Computed values

AlVO₄ (aluminum orthovanadate) in I4̄, No. 82 by PBEsol, harmonic => PBEsol zero-point energy 81.1 meV per atom, vibrational entropy at 298 K (PBEsol) 123.6 J/(mol K), harmonic Cv(298 K) from PBEsol 103.8 J/(mol K)